Formula; Space group; Theory; Remark; Result
Ba6Cd2As2S5; R-3m; r2SCAN+rVV10; -; unit-cell volume (hexagonal axes, Z = 3) 1387 Å³
Pd10ZnAg; C2/m; DFT-r2SCAN; -; "unit-cell volume (24 atoms) 359.1 Å³; volume per atom 14.96 Å³"
Sn4Pb9Si3; P3m1; DFT-PBEsol; -; unit-cell volume (16 atoms) 559.4 Å³
ScNiO3; P4mm; DFT-PBEsol; -; "unit-cell volume (5 atoms) 52.04 Å³; volume per atom 10.41 Å³"
LuScAlN3; Imm2; DFT (LDA); -; unit-cell volume (12 atoms) 129.2 Å³
Ni13Fe2O16; C2/m; DFT-HSE06; -; unit-cell volume (Z = 2) 584.0 Å³
Cu3N (cuprous nitride); P6322; DFT-PBEsol; -; "unit-cell volume 85.00 Å³; number of formula units Z 2"
CsLi5Sb2; R-3m; DFT-r2SCAN; -; "unit-cell volume (hexagonal axes) 585.8 Å³; number of atoms in the cell 24"
NaAu3O2; Ibam; DFT-HSE06; -; "unit-cell volume (24 atoms) 394.3 Å³; volume per atom 16.43 Å³"
Rb2SnH5F; I4mm; PET-MAD-S 1.6 (machine-learned potential); -; "unit-cell volume 320.8 Å³; number of formula units Z 2"
BaIr2Sn2; Fddd; DFT-r2SCAN; -; unit-cell volume (40 atoms) 1016 Å³
SrRuIrSi2; I-4m2; DFT-r2SCAN; -; unit-cell volume (10 atoms) 180.8 Å³
SrZn2F6; P-31m; PET-MAD-S 1.6 (machine-learned potential); -; unit-cell volume (9 atoms) 127.6 Å³
MgCd4O5; I-4; MACE-MPA-0 (machine-learned potential); -; "unit-cell volume 318.2 Å³; number of formula units Z 2"
LaScSe2; R-3m; MS-B86bl; -; unit-cell volume (hexagonal axes, Z = 3) 290.6 Å³
MgZn2Se2Te; Cm; DFT-r2SCAN; -; unit-cell volume (12 atoms) 310.7 Å³
In3N2As; Cm; PET-OMat-S (machine-learned potential); -; "unit-cell volume 236.6 Å³; number of formula units Z 2"
CsCl-type caesium auride; -; r2SCAN+rVV10; -; "unit-cell volume (Z = 1) 73.54 Å³; volume per atom 36.77 Å³"
Cs2AgAlC6; Amm2; DFT-r2SCAN; -; unit-cell volume (20 atoms) 455.4 Å³
HfTi5C4N2; P3m1; DFT-r2SCAN; -; "unit-cell volume 123.8 Å³; number of atoms in the cell 12"
WPtMo2S8; P-6m2; GFN1-xTB (tight binding); doubtful: it relaxed to a cell whose proportions differ from the given one's by over 8%; "unit-cell volume (Z = 1) 205.9 Å³; volume per atom 17.16 Å³"
Sb2O5 (diantimony pentoxide); F-43m; DFT-r2SCAN; -; unit-cell volume (Z = 8) 916.2 Å³
Ti2WIn; P4/mmm; PET-OMat-S (machine-learned potential); -; "unit-cell volume 70.92 Å³; number of formula units Z 1"
SnGeSi4; Imm2; GFN1-xTB (tight binding); -; "unit-cell volume 286.2 Å³; number of atoms in the cell 12"
Cd2ZnSeTe2; Imm2; DFT-r2SCAN; -; "unit-cell volume 369.0 Å³; number of atoms in the cell 12"
InAl4As5; P21; r2SCAN+rVV10; -; "unit-cell volume 946.0 Å³; number of formula units Z 4; volume per atom 23.65 Å³"
rock-salt rubidium chloride; -; DFT-PBEsol; -; "unit-cell volume 280.0 Å³; number of formula units Z 4; volume per atom 35.01 Å³"
Ag3Al5S9; C2; r2SCAN+rVV10; -; unit-cell volume (Z = 2) 717.4 Å³
MgTiPd2; Cmmm; DFT-PBEsol; -; "unit-cell volume (Z = 4) 248.6 Å³; volume per atom 15.54 Å³"
CaCl2 (calcium dichloride); R-3m; vdW-DF-C09; -; "unit-cell volume (hexagonal axes) 235.5 Å³; number of formula units Z 3"
A15 Ta3Au; -; PET-OMAD-S (machine-learned potential); -; "unit-cell volume 138.7 Å³; number of atoms in the cell 8"
SbAlPAs; P-4m2; PET-MAD-S 1.6 (machine-learned potential); -; "unit-cell volume 208.8 Å³; number of formula units Z 2"